According to HSE06 hybrid DFT, MgIn₂CrF₆ in I4/mmm, no. 139 has a computed bandgap of 2.4 eV.